r2SCAN+D4 predicts that Bi1 I3 Se3 Y2 (Pmmn, no. 59) has an E_f of -1.46 eV/atom.
r2SCAN+rVV10 gives K5Ti3O6F5 (P21) a highest longitudinal piezoelectric stress constant of 2.46 C/m², a largest d_33 over all crystal orientations of 45.3 pC/N, a maximum longitudinal piezoelectric voltage coefficient of 162.9 mV m/N, a maximum shear piezoelectric coefficient of 106.8 pC/N, a hydrostatic charge constant (d_h) of 10.8 pC/N and a max. k_t² of 27.6 %.
hybrid DFT (HSE06) predicts that As1 In3 Te3 (Pmm2, no. 25) has a net magnetization of 0.00 μB per atom.
SCAN predicts that As1 Sb3 Sn4 (Pm-3m, no. 221) (remark: doubtful) has an electronic DOS in a window of about ±0.4 eV centered on the Fermi energy of 0.430 states/eV per atom.